CoRu$_3$Ir$_{12}$ (P4/mmm), 99Ru Mössbauer parameters; DFT-r2SCAN; mean isomer shift against Ru metal: -0.19 mm/s
La$_2$Ru$_{12}$As$_7$ (P-6), 99Ru Mössbauer parameters; DFT-r2SCAN; mean isomer shift against Ru metal: -0.57 mm/s
Hf$_4$Ru$_5$Al (P4/mmm), 99Ru Mössbauer parameters; DFT-r2SCAN; mean isomer shift against Ru metal: -0.17 mm/s
Nb5VRu4 (C2/m), 99Ru Mössbauer spectrum; DFT-r2SCAN; mean isomer shift against Ru metal: 0.03 mm/s